First-principles data

| Crystal | Symmetry | Method | Remark | Result |
|---|---|---|---|---|
| Sc2O | P-3m1 | r2SCAN | - | elastic stiffness C11 235 GPa; elastic stiffness C12 51.2 GPa; elastic stiffness C13 51.5 GPa; elastic stiffness C33 225 GPa; elastic stiffness C44 58.7 GPa; elastic stiffness C14 -13.8 GPa |
| Ag2ScAlSe4 | Pmn2_1 | r2SCAN+rVV10 | - | elastic stiffness C11 65.1 GPa; elastic stiffness C12 40.5 GPa; elastic stiffness C13 35.0 GPa; elastic stiffness C22 62.5 GPa; elastic stiffness C23 40.2 GPa; elastic stiffness C33 65.7 GPa |
| BiMgSc2O6 | R3 | r2SCAN | - | elastic stiffness C15 5.6 GPa |
| Zn2GeAs3 | Cc | r2SCAN | - | elastic stiffness C11 111 GPa; elastic stiffness C12 49.0 GPa; elastic stiffness C13 44.2 GPa; elastic stiffness C22 112 GPa; elastic stiffness C23 42.5 GPa; elastic stiffness C33 112 GPa |
| BaAs2 | Pc | r2SCAN+rVV10 | - | elastic stiffness C11 69.9 GPa; elastic stiffness C12 24.2 GPa; elastic stiffness C13 26.9 GPa; elastic stiffness C22 59.5 GPa; elastic stiffness C23 22.0 GPa; elastic stiffness C33 69.6 GPa |
| Ti4AlSn | C2/m | r2SCAN | - | elastic stiffness C44 97.0 GPa; elastic stiffness C55 75.5 GPa; elastic stiffness C66 91.9 GPa; elastic stiffness C15 -33.0 GPa; elastic stiffness C25 -10.4 GPa; elastic stiffness C35 43.3 GPa |
| barium zinc oxysulfide | P3m1 | r2SCAN | - | elastic stiffness C11 101 GPa; elastic stiffness C12 47.5 GPa; elastic stiffness C13 44.9 GPa; elastic stiffness C33 90.0 GPa; elastic stiffness C44 28.8 GPa; elastic stiffness C14 -14.3 GPa |
| bismuth indate | Pnma | r2SCAN | - | elastic stiffness C11 242 GPa; elastic stiffness C12 115 GPa; elastic stiffness C13 106 GPa; elastic stiffness C22 207 GPa; elastic stiffness C23 111 GPa; elastic stiffness C33 225 GPa |
| TaRhAu | Imm2 | r2SCAN | - | elastic stiffness C44 90.3 GPa; elastic stiffness C55 79.2 GPa; elastic stiffness C66 143 GPa |
| C12H14AgN3O3S | Pc | r2SCAN+rVV10 | - | elastic stiffness C46 3.1 GPa |
| SnV(PO4)2 | P2_1/m | r2SCAN+U | - | elastic stiffness C46 5.7 GPa |
| Sc6AuGa5 | Cmmm | r2SCAN | - | elastic stiffness C44 65.8 GPa; elastic stiffness C55 67.1 GPa; elastic stiffness C66 11.2 GPa |
| MgAl2TeO6 | C2/c | r2SCAN | - | elastic stiffness C44 82.8 GPa; elastic stiffness C55 62.6 GPa; elastic stiffness C66 61.5 GPa; elastic stiffness C15 -1.7 GPa; elastic stiffness C25 19.7 GPa; elastic stiffness C35 20.0 GPa |
| titanium(IV) fluoride | C2/c | r2SCAN+rVV10 | - | elastic stiffness C46 -3.8 GPa |
| CuAs2O6 | C2/c | r2SCAN | elastically unstable | elastic stiffness C46 0.2 GPa |
| lithium yttrium iodide | C2 | r2SCAN+rVV10 | - | elastic stiffness C44 8.3 GPa; elastic stiffness C55 8.1 GPa; elastic stiffness C66 12.3 GPa; elastic stiffness C15 1.0 GPa; elastic stiffness C25 -1.0 GPa; elastic stiffness C35 -1.0 GPa |
| ZnAuO2 | R-3m | r2SCAN | - | elastic stiffness C11 162 GPa; elastic stiffness C12 113 GPa; elastic stiffness C13 111 GPa; elastic stiffness C33 501 GPa; elastic stiffness C44 31.9 GPa; elastic stiffness C14 2.1 GPa |
| Tl3AgTe2 | P2_1/c | r2SCAN+rVV10 | - | elastic stiffness C44 13.6 GPa; elastic stiffness C55 10.3 GPa; elastic stiffness C66 7.5 GPa; elastic stiffness C15 -3.8 GPa; elastic stiffness C25 -2.8 GPa; elastic stiffness C35 1.9 GPa |
| strontium metaniobate | P2_1/c | r2SCAN | - | elastic stiffness C11 160 GPa; elastic stiffness C12 82.7 GPa; elastic stiffness C13 80.0 GPa; elastic stiffness C22 197 GPa; elastic stiffness C23 97.4 GPa; elastic stiffness C33 210 GPa |
| BiMg2GaO6 | R3 | r2SCAN | - | elastic stiffness C15 -13.6 GPa |
| Zr2GaTe | Cmcm | r2SCAN+rVV10 | - | elastic stiffness C11 170 GPa; elastic stiffness C12 32.3 GPa; elastic stiffness C13 75.0 GPa; elastic stiffness C22 61.4 GPa; elastic stiffness C23 30.5 GPa; elastic stiffness C33 190 GPa |
| La4NiPt | P2_1/m | r2SCAN | - | elastic stiffness C44 18.0 GPa; elastic stiffness C55 21.3 GPa; elastic stiffness C66 5.3 GPa; elastic stiffness C15 -8.8 GPa; elastic stiffness C25 -0.7 GPa; elastic stiffness C35 -3.7 GPa |
| Cu3(P2O7)2 | P-1 | r2SCAN | - | elastic stiffness C45 5.2 GPa; elastic stiffness C46 -20.7 GPa; elastic stiffness C56 5.1 GPa |
| SnTe3 | P4/mmm | r2SCAN+rVV10 | - | elastic stiffness C11 72.1 GPa; elastic stiffness C12 60.9 GPa; elastic stiffness C13 19.0 GPa; elastic stiffness C33 110 GPa; elastic stiffness C44 2.6 GPa; elastic stiffness C66 49.9 GPa |
| RbCO3 | C2/c | r2SCAN | - | elastic stiffness C44 6.9 GPa; elastic stiffness C55 10.0 GPa; elastic stiffness C66 10.5 GPa; elastic stiffness C15 -0.8 GPa; elastic stiffness C25 2.9 GPa; elastic stiffness C35 13.4 GPa |
| Sc2Ti2N3 | C2/m | r2SCAN | - | elastic stiffness C11 345 GPa; elastic stiffness C12 92.4 GPa; elastic stiffness C13 120 GPa; elastic stiffness C22 392 GPa; elastic stiffness C23 85.5 GPa; elastic stiffness C33 391 GPa |
| LaIr3Si2 | Imma | r2SCAN | - | elastic stiffness C11 383 GPa; elastic stiffness C12 130 GPa; elastic stiffness C13 140 GPa; elastic stiffness C22 369 GPa; elastic stiffness C23 106 GPa; elastic stiffness C33 363 GPa |
| Nb2CrMn5B2 | P4/mbm | r2SCAN | - | elastic stiffness C11 303 GPa; elastic stiffness C12 70.2 GPa; elastic stiffness C13 75.4 GPa; elastic stiffness C33 178 GPa; elastic stiffness C44 138 GPa; elastic stiffness C66 144 GPa |
| Cs2Mn(SeO4)2·6H2O | P21/c | r2SCAN+U | - | elastic stiffness C44 7.9 GPa; elastic stiffness C55 11.5 GPa; elastic stiffness C66 4.4 GPa; elastic stiffness C15 -5.6 GPa; elastic stiffness C25 0.4 GPa; elastic stiffness C35 -3.7 GPa |
| Fe3Ni3Ga2 | Pmmm | r2SCAN | - | elastic stiffness C11 235 GPa; elastic stiffness C12 135 GPa; elastic stiffness C13 171 GPa; elastic stiffness C22 246 GPa; elastic stiffness C23 144 GPa; elastic stiffness C33 226 GPa |
| Mn3FeAsP3 | Pm | r2SCAN | - | elastic stiffness C11 239 GPa; elastic stiffness C12 42.1 GPa; elastic stiffness C13 52.1 GPa; elastic stiffness C22 158 GPa; elastic stiffness C23 29.0 GPa; elastic stiffness C33 214 GPa |
| La2Ga5Al | Amm2 | r2SCAN | - | elastic stiffness C44 32.2 GPa; elastic stiffness C55 53.8 GPa; elastic stiffness C66 64.9 GPa |